Computed values

Within r2SCAN, Pd8CuBi2 in C2/m, No. 12 is found to have a Bi quadrupolar coupling constant CQ (absolute value) of 96.9 MHz and a highest nuclear quadrupole resonance frequency of bismuth of 14.9 MHz. Nb2AlB6 in P6/mmm, No. 191 was studied in r2SCAN, where its Nb 4d PDOS per atom integrated over occupied states equals 4.2, its Nb 4d-band center vs. EF (occupied states) equals -4.62 eV, its Al 3p PDOS per atom integrated over occupied states equals 1.3, its Al 3p-band center vs. EF (occupied states) equals -8.76 eV, its B 2p PDOS per atom integrated over occupied states equals 2.6 and its B 2p-band center vs. EF (occupied states) equals -6.32 eV. Within PBEsol+DMFT, MoCl6 in R-3, No. 148 (pressure: 8 GPa) is found to have a largest persistent d-electron local moment in the paramagnet of 0.000 μ_B and a largest equal-time local magnetic moment of any d shell of 1.708 μ_B. Within r²SCAN+rVV10, PtCOCl2 in P42/m, No. 84 is found to have an effective mass of holes in the c direction of 1.1 m0. amorphous HfAlSiOxNy (Hf:Al:Si = 68:17:15, O:N = 50:50) was studied in r²SCAN+rVV10 (remark: a learned potential made the glass; this method failed its lab check; its conductivities tend to be low), where its κAF at 600 K equals 0.882 W m-1 K-1. Within r²SCAN+U, BaCoInO4 in I4/mcm is found to have a cell volume per atom of 17.6 A^3/atom. In2Al3GaAs4P2 in Cm, No. 8 (pressure: 1 GPa) was studied in r2SCAN, where its minimum optical phonon frequency ω_min at the Γ point (imaginary modes negative) equals 40.84 cm⁻¹. Ni2ZnGa in P4/mmm, No. 123 was studied in r2SCAN, where its cell volume per atom equals 11.8 A^3/atom. Within r2SCAN, CoPd7S2 in P1, No. 1 is found to have a maximum magnetic moment on an individual atom of 1.90 μ_B, a magnetization of 0.00 T, an abs((N_↑ − N_↓)/(N_↑ + N_↓)) at EF of 0.00 % and a min(E_non-FM) − EFM of -15 meV per magnetic atom. Within r2SCAN, FrLa(SeO4)2 in P-3, No. 147 is found to have a ΔEf of -1.67 eV per atom. Within r2SCAN, the MnAl7Nb8O31F (001) surface in P1, No. 1 is found to have a surface energy per unit area of 0.76 J/m2. TiW in Pmma, No. 51 was studied in r2SCAN, where its product of resistivity and electron mean free path along the least favourable axis equals 52.8 ×10⁻¹⁶ Ω m². Within r2SCAN, ScNi4Zn in F-43m is found to have a modulus of elasticity in shear of 75.3 GPa, a Young's modulus E of 197 GPa, a Poisson's ratio (μ) of 0.31, a mass per unit volume of 7.66 g cm⁻³, a bulk modulus of 168 GPa and a universal elastic anisotropy (AU) of 0.15. K2MgCl4 in I4/mmm, No. 139 was studied in r²SCAN+rVV10, where its theoretical band gap Eg equals 5.69 eV. Within HSE06, P incorporated on the O sublattice (PO) in monoclinic zirconium oxide (4e (0.43, 0.17, 0.66)) (remark: further charges may be stable) is found to have a (3+/+) level relative to the valence band maximum of 3.01 eV, a (3+/+) level's depth below the conduction band minimum of 2.25 eV, a (+/-) level relative to the valence band maximum of 3.52 eV and a (+/-) level's depth below the conduction band minimum of 1.73 eV. Within r²SCAN+rVV10, amorphous Al0.48Si0.24B0.19Zr0.09O1.665 (remark: a learned potential made the glass) is found to have a 300 K min. thermal conductivity (Cahill-Pohl) of 1.2 W m-1 K-1, a high-temperature limit of the Cahill-Pohl minimum thermal conductivity of 1.4 W m-1 K-1, a longitudinal sound velocity vl of 6.39 km/s and a shear sound velocity of 3.63 km/s. P-type transport in CaZnF4 in I41/a, No. 88 was studied in HSE06 + spin-orbit coupling (remark: The holes are so heavy that they may hop rather than move in bands, which the calculation assumes), where its S (300 K, doping 1e+18 cm⁻³) equals 780 uV/K, its S (300 K, doping 1e+19 cm⁻³) equals 582 uV/K, its S (300 K, doping 1e+20 cm⁻³) equals 387 uV/K and its S (300 K, doping 1e+21 cm⁻³) equals 207 uV/K. Within r2SCAN, Sc3Mg3PtAu2 in P-62m, No. 189 is found to have an interband contribution to ε2 at 3 eV of 7.3 and an interband contribution to ε2 at 5 eV of 8.9. Bi on the Sn site (BiSn) in BiSnBS4 in P21, No. 4 was studied in r²SCAN+rVV10 with HSE06 band edges (remark: further charges may be stable), where its emission FWHM at 300 K for hole capture in charge state -1 equals 0.50 eV. zinc-blende aluminium phosphide in F-43m, No. 216 was studied in r2SCAN (remark: signs depend on the cell's orientation), where its piezoelectric charge constant (d14) equals 0.0 pC/N. Within GFN1-xTB (tight binding), beryllium telluride in F-43m, No. 216 (-1% strain applied along the [001] axis) is found to have a cell volume per atom of 21.3 A^3/atom. Within r2SCAN, LaCuGa2Si in Imm2 is found to have a nearest-neighbour Ga–Si distance of 2.45 Å, a nearest-neighbour Cu–Si distance of 2.46 Å, a first-neighbor distance r(Ga–Ga) of 2.50 Å and a nearest-neighbour La–Ga distance of 3.26 Å. Hg3TeS2 in C2, No. 5 (in the Cd3TeS2 lattice) was studied in PBEsol (remark: without LO-TO splitting), where its highest optical phonon frequency at Γ equals 312 cm⁻¹. Within PBEsol, Ir substituting for Rh (11-fold site) in TiRh5As in P4/mmm (1 in 20) is found to have a DOS near EF (about ±0.4 eV) of 0.805 states/eV per atom.